Simulation summary

- ordered Mg0.8Zn0.2O in C2/m: r2SCAN cell volume per atom 9.4 Å³ per atom
- silver bismuth telluride in I-42d: N12-SX computed direct band gap 1.337 eV, directional harmonic mean hole mass ⟨1/mh*⟩⁻¹ 0.831 m₀; vs experiment: AgBiTe2 (rocksalt (B1), Fm-3m): band gap = 0.3 eV
- CsFe3Se2O6F6 in P-3m1: r2SCAN+U computed band gap Eg 2.61 eV
- Cd3ZnO4 in Pmn21, (010) surface, ending in Cd2O2 over CdZnO, from the bulk band edges: HSE06 surface ionization energy 6.38 eV